Computed values

- Pd2RhTe6 (C2/m): r2SCAN+rVV10 colour CIELAB (L*) 79, colour CIELAB (a*) 0.00, colour CIELAB (b*) -1, colour CIELAB (C*) 1
- monoclinic La4CS3 (P2/c): DFT-r2SCAN colour CIELAB (L*) 50, colour CIELAB (a*) 0.00, colour CIELAB (b*) 0.00, colour CIELAB (C*) 0.00
- LaZn11Al (C2/m): DFT-r2SCAN colour CIELAB (L*) 89, colour CIELAB (a*) -2, colour CIELAB (b*) 1, colour CIELAB (C*) 2
- orthorhombic Y3P2S (Immm): DFT-r2SCAN colour CIELAB (L*) 57, colour CIELAB (a*) -2, colour CIELAB (b*) -5, colour CIELAB (C*) 6
- tetragonal Ni-Rh-Cu-In compound NiRh4CuIn2 (P4/mmm): DFT-r2SCAN colour CIELAB (L*) 81, colour CIELAB (a*) 1, colour CIELAB (b*) 1, colour CIELAB (C*) 1
- monoclinic La-Ru-Ir compound La4RuIr2 (C2/m): DFT-r2SCAN colour CIELAB (L*) 77, colour CIELAB (a*) 2, colour CIELAB (b*) -1, colour CIELAB (C*) 2
- hexagonal HfFeC (hafnium iron carbide) (P-62m): DFT-r2SCAN colour CIELAB (L*) 72, colour CIELAB (a*) 0.00, colour CIELAB (b*) 0.00, colour CIELAB (C*) 0.00
- hexagonal ordered Mg1.5Cd1.5Rh (P-62m): DFT-r2SCAN colour CIELAB (L*) 83, colour CIELAB (a*) 1, colour CIELAB (b*) 6, colour CIELAB (C*) 6